α-Ti₃C₂Al | PBE | unit cell volume (Z = 2) 153.3 Å³
Zn₃Cd₅S₈ (space group Cm) | MACE-MPA-0+D3(BJ) (machine-learned potential) | unit cell volume 732.9 Å³ | number of atoms in the cell 32